First-principles data

We ran PET-OMat-S (machine-learned potential) on RuNb3 [P21/m] and found that its cell volume is 137.5 Å³ and its number of formula units Z is 2.

We ran r2SCAN+D4 on Ag2InAlSe4 [I-4] and found that its unit cell volume is 415.8 Å³, its number of atoms in the cell is 16 and its volume per atom is 25.98 Å³.

We ran SevenNet-l3i5 (machine-learned potential) on MnNi6Co [Amm2] and found that its cell volume is 174.5 Å³, its number of atoms in the cell is 16 and its volume per atom is 10.91 Å³.

When InZnHf₄N₂ [P-6m2, hexagonal] is calculated with DFT (LDA), the conventional cell volume is 123.3 Å³ and the number of atoms in the cell is 8.

We ran MACE-MPA-0 (machine-learned potential) on NbYO₄ [P2₁, monoclinic] and found that its unit-cell volume (12 atoms) is 150.4 Å³.

When MoMg₃ [Cmcm, orthorhombic] is calculated with DFT-r2SCAN, the volume of the conventional unit cell is 310.1 Å³ and the number of atoms in the cell is 16.

We ran DFT-r2SCAN on CaMg₃C₄O₁₂ [R32, rhombohedral] and found that its cell volume V (hexagonal axes) is 608.4 Å³ and its number of atoms in the cell is 60.

When Bi₂SrO₄ [Pbam, orthorhombic] is calculated with r2SCAN+rVV10, the cell volume (28 atoms) is 561.4 Å³.

We ran DFT (LDA) on Ga5Al2As4Sb3 [R3m] and found that its unit cell volume (hexagonal axes, 42 atoms) is 1037 Å³.

We ran MACE-MPA-0 (machine-learned potential) on Al₃LuO₆ [R3, rhombohedral] and found that its cell volume (hexagonal axes) is 292.5 Å³ and its number of atoms in the cell is 30.

When Zr₄HfC₄N [I4/mmm, tetragonal] is calculated with SevenNet-l3i5 (machine-learned potential), the volume of the conventional unit cell is 257.9 Å³ and the number of atoms in the cell is 20.

When WTi [P4/mmm, tetragonal] is calculated with DFT-r2SCAN, the conventional cell volume (Z = 1) is 31.81 Å³.